DFT results

CaAg10Al2 [Fmmm] by DFT (r2SCAN) => number of 4d electrons per silver atom in filled states 9.8, occupied Ag 4d band centre relative to E$_F$ -5.06 eV, number of 3p electrons per aluminum atom in filled states 2.8, occupied Al 3p band centre relative to E$_F$ -3.59 eV
As$_5$PY$_6$ [C2/m, #12] by DFT (r2SCAN) => number of 4d electrons per yttrium atom in filled states 1.9, number of 4s electrons per arsenic atom in filled states 1.5, occupied As 4s band centre relative to E$_F$ -10.33 eV, number of 4p electrons per arsenic atom in filled states 4.0, occupied As 4p band centre relative to E$_F$ -2.24 eV, number of 3p electrons per phosphorus atom in filled states 4.0
Ca$_4$In$_3$Sn [P4/mmm, #123] by DFT (r2SCAN) => number of 5s electrons per indium atom in filled states 1.6, occupied In 5s band centre relative to E$_F$ -5.33 eV, number of 5p electrons per indium atom in filled states 2.7, occupied In 5p band centre relative to E$_F$ -1.65 eV, number of 5s electrons per tin atom in filled states 1.7, occupied Sn 5s band centre relative to E$_F$ -7.31 eV
YPdCuZn [R3m] by DFT (r2SCAN) => number of 4d electrons per yttrium atom in filled states 2.2, occupied Y 4d band centre relative to E$_F$ -2.43 eV, number of 4d electrons per palladium atom in filled states 9.4, occupied Pd 4d band centre relative to E$_F$ -3.45 eV, number of 3d electrons per copper atom in filled states 9.8, occupied Cu 3d band centre relative to E$_F$ -3.29 eV
As$_4$Hf$_3$NiPd$_3$ [Pm, #6] by DFT (r2SCAN) => number of 4s electrons per arsenic atom in filled states 1.5, occupied As 4s band centre relative to E$_F$ -12.18 eV, number of 4p electrons per arsenic atom in filled states 3.7, occupied As 4p band centre relative to E$_F$ -4.30 eV
ordered MgI$_{0.5}$Br$_{1.5}$ [P$\bar{3}$m1, #164] by r²SCAN+rVV10 => number of 5p electrons per iodine atom in filled states 5.6, occupied I 5p band center relative to the valence band maximum -0.90 eV, number of 4p electrons per bromine atom in filled states 5.7, occupied Br 4p band center relative to the valence band maximum -1.79 eV
As$_4$CrNi$_3$ [P2/m, #10] by DFT (r2SCAN) => number of 3d electrons per chromium atom in filled states 5.0, occupied Cr 3d band centre relative to E$_F$ -2.32 eV, number of 3d electrons per nickel atom in filled states 8.8, occupied Ni 3d band centre relative to E$_F$ -2.47 eV, number of 4s electrons per arsenic atom in filled states 1.7, occupied As 4s band centre relative to E$_F$ -11.71 eV
Pd5AuGa6 [Cmmm] by DFT (r2SCAN) => number of 4p electrons per gallium atom in filled states 2.1, occupied Ga 4p band centre relative to E$_F$ -4.40 eV
Cs4PaO5 [I4] by r²SCAN+rVV10 => number of 5p electrons per cesium atom in filled states 5.9, occupied Cs 5p band centre relative to E$_F$ -7.77 eV, number of 6d electrons per protactinium atom in filled states 1.8, occupied Pa 6d band centre relative to E$_F$ -2.49 eV, number of 5f electrons per protactinium atom in filled states 1.6, occupied Pa 5f band centre relative to E$_F$ -1.56 eV
AlPd$_{15}$Sn$_4$ [P4/mmm, #123] by DFT (r2SCAN) => number of 5p electrons per tin atom in filled states 2.4, occupied Sn 5p band centre relative to E$_F$ -4.18 eV
In$_2$La$_6$NiRu [R$\bar{3}$, #148] by DFT (r2SCAN) => number of 5d electrons per lanthanum atom in filled states 2.1, occupied La 5d band centre relative to E$_F$ -1.77 eV, number of 4f electrons per lanthanum atom in filled states 0.2, occupied La 4f band centre relative to E$_F$ -1.63 eV, number of 3d electrons per nickel atom in filled states 8.8, occupied Ni 3d band centre relative to E$_F$ -2.77 eV
La$_2$Rb$_2$S$_6$U [C2/m, #12] by r²SCAN+rVV10 => number of 4p electrons per rubidium atom in filled states 6.0, occupied Rb 4p band center relative to the valence band maximum -11.14 eV, number of 5d electrons per lanthanum atom in filled states 1.7, number of 4f electrons per lanthanum atom in filled states 0.2, occupied La 4f band center relative to the valence band maximum -1.99 eV, number of 6d electrons per uranium atom in filled states 2.3
ScHfGe2 [Amm2] by DFT (r2SCAN) => number of 3d electrons per scandium atom in filled states 2.0, occupied Sc 3d band centre relative to E$_F$ -2.05 eV, number of 5d electrons per hafnium atom in filled states 3.2, occupied Hf 5d band centre relative to E$_F$ -2.56 eV, number of 4s electrons per germanium atom in filled states 1.3, occupied Ge 4s band centre relative to E$_F$ -9.37 eV
As$_3$La$_2$Rh$_4$Sc [P$\bar{4}$m2, #115] by DFT (r2SCAN) => number of 4d electrons per rhodium atom in filled states 8.3, occupied Rh 4d band centre relative to E$_F$ -2.83 eV, number of 4s electrons per arsenic atom in filled states 1.5, occupied As 4s band centre relative to E$_F$ -11.93 eV, number of 4p electrons per arsenic atom in filled states 3.5, occupied As 4p band centre relative to E$_F$ -4.22 eV
Cu$_4$Ni$_7$Zn [P$\bar{1}$, #2] by DFT (r2SCAN) => number of 3d electrons per nickel atom in filled states 8.9, occupied Ni 3d band centre relative to E$_F$ -1.84 eV, number of 3d electrons per copper atom in filled states 9.8, occupied Cu 3d band centre relative to E$_F$ -3.07 eV, number of 3d electrons per zinc atom in filled states 10, occupied Zn 3d band centre relative to E$_F$ -7.45 eV
Cu$_4$Ge$_2$Ni$_3$ [P$\bar{6}$2m, #189] by DFT (r2SCAN) => number of 4p electrons per germanium atom in filled states 3.2, occupied Ge 4p band centre relative to E$_F$ -4.96 eV